DFT results

Within r2SCAN+U shifted to the HSE06 gap, CrAlF5 (Immm) is found to have a refractive index at 589 nm (along a) of 1.43, a refractive index at 589 nm (along b) of 1.42 and a refractive index at 589 nm (along c) of 1.43.